## Mg5Te4Se [P3m1], Li on Mg's site
derived from HSE06, and from the study of a defect (r2SCAN+rVV10, against HSE06's band edges, with one trapped carrier's self-interaction removed) results
distance of the dopant's acceptor level from the nearer band edge: 0.58 eV